Computed values

r²SCAN gives Ni2PtAu (Pmmm) a net magnetic moment of 1.97 μB per formula unit.
LDA (VWN) gives NbNi7 (Fm-3m) a net magnetic moment of 0.00 μB per formula unit.
r2SCAN+rVV10 predicts that triclinic PNO5 (P-1, triclinic) (remark: the magnetic order is undecided) has a net magnetic moment of 0.50 μB per formula unit.
PBEsol predicts that tetragonal CuNi2Co3 (P4/mmm, tetragonal) has a net magnetic moment of 6.2 μB per formula unit.